Simulation summary

- NbCo4B2 in Cmmm: r2SCAN second-order elastic constant C44 174 GPa, second-order elastic constant C55 215 GPa, second-order elastic constant C66 184 GPa
- IrSb2 in Pnnm: r2SCAN second-order elastic constant C44 51.8 GPa, second-order elastic constant C55 85.0 GPa, second-order elastic constant C66 109 GPa
- Zr3Fe2Si4 in C2/m, No. 12: r2SCAN second-order elastic constant C11 243 GPa, second-order elastic constant C12 118 GPa, second-order elastic constant C13 70.0 GPa, second-order elastic constant C22 270 GPa, second-order elastic constant C23 72.6 GPa, second-order elastic constant C33 287 GPa
- ordered Mg2Ge0.5Si0.5 in R-3m, No. 166: r2SCAN second-order elastic constant C11 124 GPa, second-order elastic constant C12 23.2 GPa, second-order elastic constant C13 24.1 GPa, second-order elastic constant C33 123 GPa, second-order elastic constant C44 51.0 GPa, second-order elastic constant C14 1.2 GPa